Computed values

- KRh2AsTe in P4/nmm: DFT (r2SCAN) magnetic moment 0.00 μB/formula unit
- Ge2Po3O10 in P-1: hybrid DFT (HSE06) magnetic moment 0.00 μB/formula unit
- PtBeSi (platinum beryllium silicide) in Pnma: DFT (r2SCAN) magnetic moment 0.00 μB/formula unit
- Cs2MnTe2 in Ibam: r2SCAN+rVV10 magnetic moment 0.00 μB/formula unit
- Pr-Pt compound Pr5Pt3 in P63/mcm: DFT (r2SCAN) (remark: 4f moments left out) magnetic moment 0.00 μB/formula unit
- Ti-Cr-Ni compound Ti2CrNi in Fm-3m: DFT (r2SCAN) magnetic moment 0.15 μB/formula unit
- HfW2O8 (hafnium tungsten oxide) in C2/c: DFT (r2SCAN) magnetic moment 0.00 μB/formula unit
- ThCoBN in P4/nmm: DFT (r2SCAN) magnetic moment 0.00 μB/formula unit
- Fe-Pt-Pd compound Fe2PtPd in I4/mmm: DFT-PBE (remark: another spin order may be lower) magnetic moment 6.51 μB/formula unit
- Pt-Pd-Mn compound PtPdMn2 in P4mm: DFT-PBE (remark: not the ground state) magnetic moment 6.23 μB/formula unit
- BaCr2O5 (barium chromium oxide) in Pmmn: HISS magnetic moment 0.00 μB/formula unit
- LiTi2Al5 in P4/mmm: DFT-PBE magnetic moment 0.00 μB/formula unit
- ZrTeF2 in P4/nmm: DFT (r2SCAN) magnetic moment 0.00 μB/formula unit
- Pb2CdFeO4 (lead cadmium iron oxide) in Pmmm: PBE+U (remark: another spin order may be lower) magnetic moment 3.89 μB/formula unit
- GeS in P42/n: r2SCAN+rVV10 magnetic moment 0.00 μB/formula unit
- Ba2PbUO6 (barium lead uranium oxide) in P21/c: DFT (r2SCAN) magnetic moment 0.00 μB/formula unit
- Al3SbSe4 in Pnma: r2SCAN+rVV10 magnetic moment 0.00 μB/formula unit
- Ru-Zn compound RuZn in P4/nmm: DFT (LDA) magnetic moment 0.00 μB/formula unit
- Y(CO3)F in P-6m2: DFT (r2SCAN) magnetic moment 0.00 μB/formula unit
- Li3B3Te2O12 in Ia-3d: DFT (r2SCAN) magnetic moment 0.00 μB/formula unit
- CdMnS2 (cadmium manganese sulfide) in P3m1: DFT (r2SCAN) (remark: not the ground state) magnetic moment 5.0 μB/formula unit
- CrSe (chromium selenide) in P4/nmm: DFT (LDA) (remark: the magnetic order is undecided) magnetic moment 0.3 μB/formula unit
- Hf3N4 (hafnium nitride) in Cmcm: DFT (r2SCAN) magnetic moment 0.00 μB/formula unit
- K2CaRhO4 in P2/m: DFT (r2SCAN) magnetic moment 1.00 μB/formula unit
- ScAuSi (scandium gold silicide) in F-43m: r2SCANh magnetic moment 0.00 μB/formula unit
- Sc-Ni-Ga compound Sc3Ni2Ga9 in Immm: DFT (r2SCAN) magnetic moment 0.00 μB/formula unit
- MnFeSiO4 in Pnma: r2SCAN+U magnetic moment 0.00 μB/formula unit
- Mg3Ga2O6 in C2/m: hybrid DFT (HSE06) magnetic moment 0.00 μB/formula unit
- Li2CdF4 (lithium cadmium fluoride) in Cmmm: DFT (r2SCAN) magnetic moment 0.00 μB/formula unit
- CuCl3 (copper chloride) in C2/m: optB88-vdW magnetic moment 0.00 μB/formula unit
- V3Te4 (vanadium telluride) in C2/m: vdW-DF2 (remark: other calculations of this phase find no net moment) magnetic moment 2.25 μB/formula unit
- Na2Ba3Bi2Zn2Zr2O7 in I4/mmm: DFT (r2SCAN) magnetic moment 0.00 μB/formula unit